DFT results

| compound | symmetry | case | functional | remark | result |
|---|---|---|---|---|---|
| half-Heusler TiCoSb | F-43m | P = 2 GPa | AM05 | doubtful: the differences between the cells may be largely numerical noise or rounding | minimum optical phonon frequency ω_min at the Γ point (imaginary modes negative) 246.3 cm-1 |
| ZrMoC | I41md | - | PBEsol | - | mass per unit volume 7.644 g/cc; average nearest-neighbour interatomic distance 2.083 Å; unit-cell edge length a 4.426 Å; cell length c 8.836 Å; average distance from the Zr site to its 3 nearest neighbors 2.211 Å |